At the DFT-r2SCAN level, FeInF6 (space group R-3m) (remark: not the ground state) shows a maximum local spin moment of 4.128 μB.